Calculated properties

When Bi4SbS7 (Cm) is calculated with r2SCAN+rVV10, the plasma energy ħω_p is 2.63 eV, the RMS Fermi velocity is 4.66 ×10⁵ m/s, the bulk resistivity × electron mean free path is 36.4 ×10⁻¹⁶ Ω m², the min. plasma freq. is 1.18 eV, the maximum plasma frequency is 3.58 eV and the ρλ along the most favorable axis is 22.9 ×10⁻¹⁶ Ω m². When Bi2MgO5 (Cmcm) is calculated with r2SCAN, the ΔEf is -1.44 eV atom⁻¹. We ran r2SCAN+rVV10 on RbTl2NbBr8 (P2/m) and found that its minimum niobium–bromine bond distance d_min is 2.50 angstrom, its minimum thallium–bromine bond distance d_min is 3.03 angstrom and its minimum rubidium–bromine bond distance d_min is 3.49 angstrom. We ran r2SCAN+rVV10 on amorphous Si73Zr12Ti9B6 oxide (remark: a learned potential made the glass; this method failed its lab check; its conductivities tend to be low) and found that its AF thermal conductivity at 300 K is 0.787 W/m-K and its thermal diffusivity α at 300 K is 0.446 mm²/s. When a neutral As-on-Al antisite (site 1 of 7) in Al7P3As4 (R3m) (42-atom cell, from the pure elements) is calculated with PBEsol, the defect formation enthalpy ΔHf is 2.40 eV. We ran r2SCAN on CaMg3Sn2 (C2/m) and found that its σ_abs/V for a small spherical nanoparticle in water at λ = 400–700 nm is 10 μm²/μm³ and its σ_abs/V for a small spherical nanoparticle in water at λ = 700–1350 nm is 3.2 μm²/μm³. When Pt4In (Imma) is calculated with PET-OMat-S (machine-learned potential) (remark: without LO-TO splitting), the ω_max(Γ) is 185 cm⁻¹. When Pb4Se2STe (Cm) (uniaxial [001] strain of +2%, laterally clamped) is calculated with HSE06 (remark: without LO-TO splitting), the ω_max(Γ) is 171 cm⁻¹. When V_Si in PtSiSb (Pbca) (at the defect's most favorable μ limit) is calculated with r2SCAN with HSE06 band edges, the defect formation energy of the 0 charge state for EF at the valence band edge is 2.42 eV, the defect formation energy of the -1 charge state for EF at the valence band edge is 2.75 eV and the defect formation energy of the -2 charge state for EF at the valence band edge is 3.23 eV. When Ca4La3Mg5Ag6Au5Te7 (P4mm) is calculated with PBEsol, the atomic volume is 24.2 Å³/atom. When Ag2HgBr2I2 (P1) is calculated with r2SCAN, the directionally averaged hole effective mass (harmonic mean) is 0.635 m₀. We ran r2SCAN on the (010) Nb5V surface (C2/m) (slab thickness = 20.4 Å) and found that its WF is 4.62 eV.